Computed values

When ZrNH in P-62m is calculated with r2SCAN meta-GGA, the structural energy difference, ZrBeSi prototype minus this structure is 127 meV atom⁻¹.